{"formula": "BaCu2GeS4", "sg": "I-42m", "xc": "r²SCAN", "basal-plane hole effective mass [m0]": 0.97, "c-axis hole mass mh,c [m0]": 0.93}
{"formula": "YAuOSe", "sg": "P4/nmm", "xc": "r²SCAN", "basal-plane hole effective mass [m0]": 0.57, "c-axis hole mass mh,c [m0]": 1.4}
{"formula": "KNaY2Cl8", "sg": "P2/m", "xc": "r2SCAN+rVV10", "hole effective mass mh* at 2° from the (001) normal [m0]": 9.0, "effective hole mass parallel to b [m0]": 13, "hole effective mass mh* at 2° from [100] [m0]": 20}
{"formula": "C30H8F10N4", "sg": "P-1", "xc": "r2SCAN+rVV10", "hole effective mass mh* at 3° from [100] [m0]": 1.2, "hole effective mass at 4° from the normal to the ac plane [m0]": 7.0}
{"formula": "Zn3Mn2Si4O14", "sg": "C2/c", "xc": "r2SCAN+U", "c-axis hole mass mh,c [m0]": 1.9}
{"formula": "CuRhS2", "sg": "R-3m", "xc": "r²SCAN", "basal-plane hole effective mass [m0]": 1.7, "c-axis hole mass mh,c [m0]": 0.59}
{"formula": "AlSe", "sg": "C2/m", "xc": "r2SCAN+rVV10", "mh* (∥ a) [m0]": 0.55, "effective hole mass parallel to b [m0]": 1.5, "effective mass of holes along c* [m0]": 30}
{"formula": "C16H24CoN6O12", "sg": "P-1", "xc": "r2SCAN+rVV10", "c-axis hole mass mh,c [m0]": 49}
{"formula": "NaTiVS4", "sg": "Cm", "xc": "r²SCAN", "effective hole mass parallel to b [m0]": 0.56, "hole mass 11° off the c-axis [m0]": 2.9, "effective hole mass along a direction tilted 11° from the normal to the b–c plane [m0]": 5.1}
{"formula": "La2ZnS4", "sg": "P21/m", "xc": "r²SCAN", "effective hole mass parallel to b [m0]": 0.27, "hole effective mass mh* at 3° to the [10−1] axis [m0]": 2.9, "hole effective mass mh* at 15° to the [101] axis [m0]": 3.2}
{"formula": "Zn2MnTa2O8", "sg": "C2/c", "xc": "r2SCAN+U", "c-axis hole mass mh,c [m0]": 6.7, "effective hole mass parallel to b [m0]": 26}
{"formula": "KLiMgS2", "sg": "C2/m", "xc": "r²SCAN", "hole effective mass mh* at 18° from [100] [m0]": 1.9, "effective hole mass parallel to b [m0]": 3.2, "hole effective mass mh* at 18° from the (001) normal [m0]": 8.6}
{"formula": "CsHg3Cl7", "sg": "C2/m", "xc": "r2SCAN+rVV10", "effective hole mass parallel to b [m0]": 1.3, "hole effective mass mh* at 16° to the [10−1] axis [m0]": 2.7, "effective mass of holes in the [101] direction [m0]": 4.6}
{"formula": "BiMgMnO6", "sg": "P-1", "xc": "r²SCAN", "hole mass 13° off the c-axis [m0]": 1.0, "hole effective mass mh* at 2° from [100] [m0]": 2.7, "hole effective mass at 2° from the normal to the ac plane [m0]": 11}
{"formula": "Pd(SO4)2", "sg": "C2/m", "xc": "r2SCAN+rVV10", "c-axis hole mass mh,c [m0]": 2.8}
{"formula": "RbP15", "sg": "P-1", "xc": "r2SCAN+rVV10", "hole effective mass mh* at 7° to the [1−10] axis [m0]": 1.8, "hole effective mass mh* at 4° to the [111] axis [m0]": 4.7, "hole effective mass mh* at 15° to the [11−1] axis [m0]": 13}
{"formula": "Y3ONSe2", "sg": "C2/m", "xc": "r²SCAN", "hole effective mass mh* at 14° from [100] [m0]": 0.79, "effective hole mass parallel to b [m0]": 1.1, "hole effective mass mh* at 14° from the (001) normal [m0]": 3.5}
{"formula": "Rh2SeSCl2", "sg": "Cm", "xc": "r2SCAN+rVV10", "hole effective mass mh* at 19° from [100] [m0]": 0.84, "effective hole mass parallel to b [m0]": 2.2, "hole effective mass mh* at 19° from the (001) normal [m0]": 4.0}
{"formula": "HgAl2Br8", "sg": "C2/m", "xc": "r2SCAN+rVV10", "effective hole mass parallel to b [m0]": 1.8, "hole effective mass mh* at 24° from the (001) normal [m0]": 4.5, "effective mass of holes in the [10−1] direction [m0]": 5.6}
{"formula": "Li4SmY3S8", "sg": "R-3m", "xc": "r²SCAN", "basal-plane hole effective mass [m0]": 2.3, "c-axis hole mass mh,c [m0]": 0.45}
{"formula": "KAgScCl6", "sg": "C2", "xc": "r2SCAN+rVV10", "effective hole mass parallel to b [m0]": 2.3, "mh* (∥ a) [m0]": 14}
{"formula": "C11H12O4", "sg": "P-1", "xc": "r2SCAN+rVV10", "hole mass 3° off the c-axis [m0]": 3.8, "hole effective mass mh* at 14° from [100] [m0]": 17}
{"formula": "Cs2EuBr4", "sg": "I4/mmm", "xc": "r2SCAN+rVV10", "basal-plane hole effective mass [m0]": 16}
{"formula": "HgZrTeO6", "sg": "P-31c", "xc": "r²SCAN", "basal-plane hole effective mass [m0]": 1.4, "c-axis hole mass mh,c [m0]": 1.1}
{"formula": "NbO2F", "sg": "P-1", "xc": "r²SCAN", "hole effective mass mh* at 5° from [100] [m0]": 1.1, "hole effective mass mh* at 17° to the [01−1] axis [m0]": 3.1}
{"formula": "(NO)(BrOF4)", "sg": "Pnma", "xc": "r2SCAN+rVV10", "c-axis hole mass mh,c [m0]": 6.0, "effective hole mass parallel to b [m0]": 9.5, "mh* (∥ a) [m0]": 14}
{"formula": "C18H26CuN4O8S2", "sg": "P-1", "xc": "r2SCAN+rVV10", "hole effective mass mh* at 14° to the [1−10] axis [m0]": 1.3, "hole effective mass mh* at 22° from [100] [m0]": 4.9}
{"formula": "BaSn2P2", "sg": "P42mc", "xc": "r2SCAN+rVV10", "basal-plane hole effective mass [m0]": 0.52, "c-axis hole mass mh,c [m0]": 2.6}
{"formula": "phenakite-type LiZnAsO4", "xc": "r²SCAN", "basal-plane hole effective mass [m0]": 12, "c-axis hole mass mh,c [m0]": 6.5}
{"formula": "K2Zr6O13", "sg": "C2/m", "xc": "r²SCAN", "hole mass 16° off the c-axis [m0]": 6.2, "effective hole mass parallel to b [m0]": 10, "effective hole mass along a direction tilted 16° from the normal to the b–c plane [m0]": 14}
{"formula": "C15H15NO2", "sg": "P-1", "xc": "r2SCAN+rVV10", "effective hole mass along a direction tilted 29° from the normal to the b–c plane [m0]": 9.1, "hole effective mass mh* at 9° to the [1−11] axis [m0]": 17, "hole effective mass mh* at 16° to the [110] axis [m0]": 21}
{"formula": "Rb2TcBr2Cl4", "sg": "I4/mmm", "xc": "r2SCAN+rVV10", "basal-plane hole effective mass [m0]": 2.2, "c-axis hole mass mh,c [m0]": 8.2}